{"formula": "CaMnSiS₄", "sg": "No. 23", "xc": "HSE06", "frequency of the highest-intensity Raman-active mode at the HSE06 level [cm-1]": 391, "dS/dΩ of the strongest Raman line with ω > 50 cm⁻¹ (HSE06) [10⁻⁹ per cm and steradian]": 426.6, "sum of HSE06 scattering efficiencies of all Raman peaks above 50 cm⁻¹ excluding longitudinal optical phonons [10⁻⁹ per cm and steradian]": 760.7, "area of the most intense Raman band as a percentage of the total spectral area (HSE06) [%]": 56, "highest Γ-point phonon frequency without LO–TO splitting (HSE06) [cm-1]": 531}